First-principles data

| crystal | space group | functional | result |
|---|---|---|---|
| Pd3CoSe8 | C2/m | r2SCAN+rVV10 | layer thickness between outermost nuclei 2.80 Å; layer strain when freed -3.5 %; layer spacing in the crystal 4.95 Å; shortest contact between layers 3.13 Å |
| C8H5KO4 | Pca21 | r2SCAN+rVV10 | layer thickness between outermost nuclei 14.14 Å; layer spacing in the crystal 13.06 Å; shortest contact between layers 2.33 Å |
| MoS2 | P63/mmc | r2SCAN+rVV10 | layer thickness between outermost nuclei 3.11 Å; layer strain when freed 0.0 %; layer spacing in the crystal 6.22 Å; shortest contact between layers 3.61 Å |
| IrSeBr | P3m1 | r2SCAN+rVV10 | layer thickness between outermost nuclei 2.86 Å; layer strain when freed -0.5 %; layer spacing in the crystal 5.95 Å; shortest contact between layers 3.77 Å |
| Sc2Se3 | R-3m | r2SCAN+rVV10 | layer thickness between outermost nuclei 6.23 Å; layer strain when freed 0.0 %; layer spacing in the crystal 9.37 Å; shortest contact between layers 3.85 Å |
| ScPaS4 | C2/m | r2SCAN+rVV10 | layer thickness between outermost nuclei 2.82 Å; layer strain when freed 0.0 %; layer spacing in the crystal 5.82 Å; shortest contact between layers 3.73 Å |
| PdF2 | P21/c | r2SCAN+rVV10 | layer thickness between outermost nuclei 1.81 Å; layer spacing in the crystal 3.69 Å; shortest contact between layers 2.76 Å |
| Sr2Au | C2/m | r2SCAN+rVV10 | layer thickness between outermost nuclei 3.67 Å; layer spacing in the crystal 7.05 Å; shortest contact between layers 4.28 Å |
| MnSe5 | P2/m | r2SCAN+rVV10 | layer thickness between outermost nuclei 2.98 Å; layer strain when freed -0.5 %; layer spacing in the crystal 5.90 Å; shortest contact between layers 3.56 Å |